{"formula": "Hf2Cd", "sg": "I4/mmm, No. 139", "xc": "DFT-PBEsol", "ΘD (elastic) [K]": 233.4}